Calculated properties

formula	space group	functional	result
monoclinic AsBa<sub>2</sub>PSn	P2<sub>1</sub>/m, No. 11	r2SCAN+rVV10	centroid of the occupied As 4s PDOS (E<sub>VBM</sub> = 0) -9.88 eV; As 4p orbital occupancy per atom 4.5; centroid of the occupied As 4p PDOS (E<sub>VBM</sub> = 0) -1.69 eV; P 3p orbital occupancy per atom 4.2; centroid of the occupied P 3p PDOS (E<sub>VBM</sub> = 0) -2.33 eV
triclinic I<sub>4</sub>MgS<sub>8</sub>Sb<sub>6</sub>	P-1, No. 2	r2SCAN+rVV10	centroid of the occupied I 5p PDOS (E<sub>VBM</sub> = 0) -1.52 eV